When Ca3Cm2Sb3O14 [P-1] is calculated with r²SCAN, the formation energy per atom is -2.59 eV/atom.
When sulfur replacing selenium (6-fold site) in Sc6YSe8 [I4/mmm, no. 139] (site fraction 1/16) is calculated with GGA-PBEsol, the D(E) averaged from about 0.4 eV below to about 0.4 eV above E_F is 0.441 states/eV per atom.
When GaBi3Se6 [Pm, no. 6] is calculated with r2SCAN+rVV10, the formation energy per atom is -0.46 eV/atom.
When Al on Zr's site next to Si on Hf's site in HfZrO4 [Pc] (an ordered alloy) is calculated with HSE, the defect magnetic moment μ in the q = 0 state is 1 μB and the defect magnetic moment μ in the q = -1 state is 0 μB.
When TlMnC2O6 [P-1, no. 2] is calculated with r2SCAN+U, the electron effective mass at 5° from the a axis is 5.8 mₑ.
When CrAl2GaS6 [C2/c, no. 15] is calculated with r²SCAN, the formation energy per atom is -1.02 eV/atom.
When gurimite (V2Ba3O8) (+1% uniaxial strain parallel to [1-100]) is calculated with r²SCAN, the lowest photon energy hν with α ≥ 10 μm⁻¹ is 4.340 eV, the reflectance (589 nm) is 12.88 %, the refractive index at 589 nm is 2.119, the imaginary refractive index (589 nm) is 0.000, the refractive index at 193 nm is 2.132 and the imaginary refractive index (193 nm) is 0.916.
We ran r²SCAN on La5YIn6 [Immm] and found that its volume per atom is 30.1 Å³/atom.
We ran r2SCAN+rVV10 on SnSbF5 [Pbcm] and found that its 5s orbital population per Sn atom (occupied states) is 1.8, its normalized first moment of the occupied Sn 5s projected density of states about the VBM is -2.58 eV, its 5p orbital population per Sn atom (occupied states) is 0.8, its normalized first moment of the occupied Sn 5p projected density of states about the VBM is -3.50 eV, its 5s orbital population per Sb atom (occupied states) is 1.7 and its normalized first moment of the occupied Sb 5s projected density of states about the VBM is -5.55 eV.
We ran r²SCAN on AlGa2Mg2 [P4/mbm, no. 127] and found that its interband ε_2 at 0.5 eV is 45, its interband ε_2 at 0.75 eV is 58, its interband ε_2 at 1 eV is 30, its interband ε_2 at 1.25 eV is 22, its interband ε_2 at 1.5 eV is 28 and its interband ε_2 at 2 eV is 30.
When SnCo2Hf4Sb [P-1, no. 2] is calculated with AM05, the D(E) averaged from about 0.4 eV below to about 0.4 eV above E_F is 0.770 states/eV per atom.
When B5AlN4As2 [P3m1, no. 156] is calculated with PET-OMat-S (machine-learned potential), the single-crystal elastic constant C44 is 80.86 GPa, the Poisson's ratio (Voigt–Reuss–Hill average) is 0.335, the speed of sound (longitudinal, polycrystalline) is 8.148 km/s, the transverse acoustic velocity v_T in polycrystalline form is 4.058 km/s and the θ_D from elastic constants is 643.8 K.
When NbLiI6 [C2/m, no. 12] is calculated with r2SCAN+rVV10, the hole mass 18° off the ab-plane normal is 0.39 mₑ, the m* of holes at 18° from the a-axis is 0.76 mₑ and the hole effective mass along the b axis is 17 mₑ.
We ran HSE on Zn2Ge2AsP3 [C2] and found that its net magnetic moment μ is 0.00 Bohr magnetons per atom.
When GeGaAsTe [P3m1, no. 156] is calculated with r2SCAN+D3(BJ), the volume per atom is 26.8 Å³/atom.
We ran PET-MAD-S 1.6 (machine-learned potential) on ordered WGe0.2Si1.8 [I4mm, no. 107] and found that its Voigt–Reuss–Hill shear modulus is 173.2 GPa, its modulus of elasticity (Hill average) is 403.2 GPa, its single-crystal elastic constant C11 is 371.9 GPa, its single-crystal elastic constant C12 is 114.5 GPa, its single-crystal elastic constant C13 is 89.29 GPa and its single-crystal elastic constant C33 is 476.2 GPa.
We ran r2SCAN+rVV10 on ThCu2Ba2Se5 [C2/m, no. 12] and found that its rigidity modulus is 27.5 GPa, its tensile modulus is 69.7 GPa, its Poisson ratio is 0.27, its density is 6.50 g/cm3, its incompressibility K is 49.3 GPa and its universal anisotropy index (5G_V/G_R + K_V/K_R − 6) is 0.58.
We ran r²SCAN on CdSiN2 [I-42d, no. 122] (300 K) and found that its frequency below which phonons contribute 50% of κ_L in 100 nm grains is 91 cm-1 and its frequency below which phonons contribute 90% of κ_L in 100 nm grains is 418 cm-1.
We ran HSE06 + SOC on electrons in Lu2CCl2 [R-3m] and found that its thermoelectric power at 300 K and a carrier density of 1e+18 cm⁻³ is -603 uV/K, its thermoelectric power at 300 K and a carrier density of 1e+19 cm⁻³ is -404 uV/K, its thermoelectric power at 300 K and a carrier density of 1e+20 cm⁻³ is -208 uV/K and its thermoelectric power at 300 K and a carrier density of 1e+21 cm⁻³ is -43 uV/K.
We ran r²SCAN on WRh6Pt2 [C2/m] and found that its L* (CIELAB colour) is 89, its a* is 0.00, its b* coordinate in CIELAB colour space is 2 and its CIELAB chroma C* is 2.
We ran r²SCAN on Sr2Pt3Ga4Ge [P-4m2] and found that its unscreened Drude plasma frequency ħω_p is 4.70 eV, its smallest principal Drude plasma energy ħω_p is 2.31 eV, its lowest plasmon energy is 13.07 eV, its plasmonic FOM (−Re ε/Im ε) at 633 nm is 0.50, its solar absorptance of an opaque sample is 34 % and its visible transmittance T_vis at a film thickness of 10 nm is 27 %.
We ran r2SCAN+rVV10 with HSE06 band edges on an orthorhombic TiSi (110) contact to orthorhombic YAlO3 (100) (remark: this method failed a lab check: a barrier's change between two metals on one substrate) and found that its electron injection barrier is 3.10 eV and its hole injection barrier is 4.25 eV.
When holes in CsBrF6 [R-3, no. 148] is calculated with r2SCAN + SOC (remark: The holes are so heavy that they may hop rather than move in bands, which the calculation assumes), the thermoelectric power at 600 K and a carrier density of 1e+18 cm⁻³ is 834 uV/K, the thermoelectric power at 600 K and a carrier density of 1e+19 cm⁻³ is 635 uV/K, the thermoelectric power at 600 K and a carrier density of 1e+20 cm⁻³ is 436 uV/K and the thermoelectric power at 600 K and a carrier density of 1e+21 cm⁻³ is 235 uV/K.
When ScLiNa2Cl6 [R3, no. 146] is calculated with r²SCAN, the E above hull is 11 meV atom⁻¹, the cohesive energy E_c is 3.78 eV/atom and the density is 2.24 g/cm3.